Simulation summary

Within r2SCAN+U and HSE06, Sr3FeSbO7 (space group I4mm) (remark: signs depend on the cell's orientation) is found to have a d15 of -10.9 pC/N, a d31 of 2.3 pC/N and a d33 of -12.0 pC/N.

Within r2SCAN and HSE06, CuAlCr₄Se₈ (space group F4̄3m, cubic) (remark: signs depend on the cell's orientation) is found to have a d14 of -0.2 pC/N.

AsS₂ (space group C2, monoclinic) was studied in r2SCAN+rVV10 and r2SCAN (remark: signs depend on the cell's orientation), where its d14 equals 14.2 pC/N, its d16 equals 10.5 pC/N, its d21 equals -8.1 pC/N, its d22 equals 44.1 pC/N, its d23 equals -2.3 pC/N and its d25 equals 12.4 pC/N.

Within DFT (r2SCAN), BaGeO₃ (space group P6̄2m, hexagonal) (remark: signs depend on the cell's orientation) is found to have a d11 of 2.0 pC/N.

WMoTe₂Se₂ (space group P6̄m2, hexagonal) was studied in r2SCAN+rVV10 and r2SCAN (remark: signs depend on the cell's orientation), where its d22 equals 1.2 pC/N.

CrAsTe (space group P2₁3, cubic) was studied in r2SCAN and PBEsol+U (remark: signs depend on the cell's orientation), where its d14 equals 1.1 pC/N.

Within r2SCAN+rVV10 and r2SCAN, FeTa₂S₆ (space group Cm, monoclinic) (remark: signs depend on the cell's orientation) is found to have a d11 of 4.7 pC/N, a d12 of -4.7 pC/N, a d13 of 0.6 pC/N, a d15 of 1.4 pC/N, a d24 of 0.8 pC/N and a d26 of -9.7 pC/N.

Zn₂V₃O₈ (space group P1, triclinic) was studied in r2SCAN+U and HSE06 (remark: signs depend on the cell's orientation), where its d21 equals 0.0 pC/N, its d22 equals 0.1 pC/N, its d23 equals -0.2 pC/N, its d24 equals -0.2 pC/N, its d25 equals -1.2 pC/N and its d26 equals -0.3 pC/N.

enargite-type Cu₃PS₄ was studied in DFT (r2SCAN) (remark: signs depend on the cell's orientation), where its d15 equals -0.3 pC/N, its d24 equals 1.4 pC/N, its d31 equals 0.9 pC/N, its d32 equals 1.1 pC/N and its d33 equals -1.9 pC/N.

Zn₂SnSiN₄ (space group I4̄, tetragonal) was studied in DFT (r2SCAN) (remark: signs depend on the cell's orientation), where its d14 equals -4.4 pC/N, its d15 equals -0.8 pC/N, its d31 equals -1.0 pC/N and its d36 equals -3.2 pC/N.

TlTbP₂Se₆ (space group P2₁, monoclinic) was studied in r2SCAN+rVV10 and r2SCAN (remark: signs depend on the cell's orientation), where its d34 equals -3.3 pC/N and its d36 equals -1.0 pC/N.

Within DFT (r2SCAN), Zr₂FePdBi₂ (space group I4̄2d, tetragonal) (remark: signs depend on the cell's orientation) is found to have a d14 of 16.9 pC/N and a d36 of 38.4 pC/N.

Hg₃ZnS₄ (space group P4̄3m, cubic) was studied in r2SCAN+rVV10 and r2SCAN (remark: signs depend on the cell's orientation), where its d14 equals 29.5 pC/N.

Cu₂InAlSe₂S₂ (space group C2, monoclinic) was studied in DFT (r2SCAN) (remark: signs depend on the cell's orientation), where its d34 equals 3.8 pC/N and its d36 equals -0.6 pC/N.